First-principles data

formula	symmetry	case	functional	result
MnAu3Ga	P21/m, No. 11	spin-polarized, FM	TASK	density of electronic states g(E) within roughly 0.2 eV on either side of the Fermi level 0.258 states/eV per atom; spin polarisation near the Fermi level -8.72 %; maximum local spin moment 4.324 μB
MgSc2Se	R-3m, No. 166	-	MACE-MPA-0 (machine-learned potential)	ΔH_f -0.75 eV atom⁻¹
CaIrIn3	Pnma, No. 62	-	r2SCAN	number of 5d electrons per iridium atom in filled states 8.2; centre of gravity of the occupied Ir 5d states with respect to the Fermi energy -2.38 eV; number of 5s electrons per indium atom in filled states 1.2; centre of gravity of the occupied In 5s states with respect to the Fermi energy -5.64 eV; number of 5p electrons per indium atom in filled states 2.2; centre of gravity of the occupied In 5p states with respect to the Fermi energy -2.99 eV
K3RhCl6	P21/c, No. 14	-	r2SCAN+rVV10	electron mass 2° off the c-axis 1.7 m0; electron effective mass along b 2.2 m0; m_n* at 2° to the bc-plane normal 6.1 m0
Mo3P2	Pnma, No. 62	-	r2SCAN	ρλ figure of merit along the worst transport axis 28.2 ×10⁻¹⁶ Ω m²
Ba2Pd4GaSn	P-3m1, No. 164	-	r2SCAN	spectral width of the indefinite-permittivity range 0.19 eV; average interband contribution to Im(ε) in the 800–2500 nm range 13
wurtzite CdTe	-	-	LDA	frequency of the lowest Γ-point optical mode (negative values denote imaginary frequencies) 27.76 cm⁻¹
InSi2P	Pnnm, No. 58	-	r2SCAN+rVV10	calculated energy gap 0.94 eV
La6Ir2Se3S	C2/m	-	r2SCAN+rVV10	mean atoms-in-molecules (AIM) charge on La 1.58 e; mean atoms-in-molecules (AIM) charge on Ir -1.94 e; mean atoms-in-molecules (AIM) charge on Se -1.37 e; mean atoms-in-molecules (AIM) charge on S -1.45 e
ZnInGaBr4	P21/m, No. 11	-	r2SCAN+rVV10	centroid of the occupied Ga 4s PDOS (E_VBM = 0) -3.14 eV; number of 4p electrons per gallium atom in filled states 0.9; number of 4p electrons per bromine atom in filled states 5.5; centroid of the occupied Br 4p PDOS (E_VBM = 0) -2.33 eV
K2(HCO3)F·H2O	P21/m, No. 11	-	r2SCAN	elastic modulus c44 7.0 GPa; elastic modulus c55 13.9 GPa; elastic modulus c66 1.8 GPa; elastic modulus c15 -5.8 GPa; elastic modulus c25 -0.4 GPa; elastic modulus c35 -1.7 GPa
Y3Ru2In	P4/mmm, No. 123	+2% (110) biaxial strain	PBEsol	frequency of the lowest Γ-point optical mode (negative values denote imaginary frequencies) 57.91 cm⁻¹
C16H14N4NiO6S4	P-1, No. 2	-	r2SCAN+rVV10	Ni-site V_zz -14.1 ×10²¹ V/m²; Ni-site field-gradient asymmetry parameter 0.05; magnitude of the Ni quadrupole coupling constant 55.1 MHz; highest zero-field quadrupole resonance frequency of the Ni nuclei 27.6 MHz
Ta3MoZn8	P3m1, No. 156	-	r2SCAN	plasma energy 3.18 eV; RMS Fermi velocity 3.90 ×10⁵ m/s; bulk resistivity × electron mean free path 20.0 ×10⁻¹⁶ Ω m²; ω_p,min 2.77 eV; maximum plasma frequency 3.86 eV; product of resistivity and electron mean free path along the most favourable axis 13.6 ×10⁻¹⁶ Ω m²
PbSnTe2	R3m	-	r2SCAN+rVV10	vibrational free energy F_vib at T = 50 K 12 meV atom⁻¹; vibrational free energy F_vib at T = 100 K 2 meV atom⁻¹; vibrational free energy F_vib at T = 200 K -34 meV atom⁻¹; vibrational free energy F_vib at T = 298 K -83 meV atom⁻¹; vibrational free energy F_vib at T = 600 K -276 meV atom⁻¹; vibrational free energy F_vib at T = 1000 K -592 meV atom⁻¹
MgIn2Ga	R3m, No. 160	-	r2SCAN	ΔH_f -0.07 eV atom⁻¹
Mg2Pd3Sn	Cmmm, No. 65	-	r2SCAN	unscreened Drude plasma energy 6.61 eV; lowest bare plasma energy over all polarisations 6.29 eV; lowest bulk plasmon energy 11.73 eV; localized surface plasmon resonance quality factor −ε_1/ε_2 at 633 nm 1.0; solar absorptance α_s (opaque) 29 %; luminous transmittance T_lum for a 10 nm thin film 48 %
AgMgInSe3	Cm, No. 8	-	r2SCAN+rVV10	energy separation between the two highest valence bands 0.46 eV
PuTiF7	P21	-	r2SCAN	hull distance 0.0 meV atom⁻¹; E_coh per atom 5.46 eV atom⁻¹; theoretical density 5.17 g cm⁻³; DFT+SOC formation energy -3.879 eV atom⁻¹
CsSr2Cl5	Immm, No. 71	-	r2SCAN+rVV10	Bader volume averaged over Cs sites 38.6 Å³; Bader volume averaged over Sr sites 18.4 Å³; Bader volume averaged over Cl sites 33.7 Å³
CrTaO4	P2/c, No. 13	-	r2SCAN+U	bulk-to-shear modulus ratio 2.23; longitudinal sound velocity v_L 6.82 km s⁻¹; transverse sound velocity 3.62 km s⁻¹; average elastic wave velocity v_m 4.04 km s⁻¹; Debye temperature (Θ_D) 546 K; minimum lattice thermal conductivity 1.6 W/(m K)
TaNb3Ni2	Amm2, No. 38	-	r2SCAN	frequency of the lowest Γ-point optical mode (negative values denote imaginary frequencies) 114.8 cm⁻¹
PbSi3CGe3	Amm2, No. 38	+0.75% (010) biaxial strain	PBEsol	frequency of the lowest Γ-point optical mode (negative values denote imaginary frequencies) 39.22 cm⁻¹
BiSbTe3	R3m	-	GW (G0W0@r2SCAN)	calculated energy gap 0.66 eV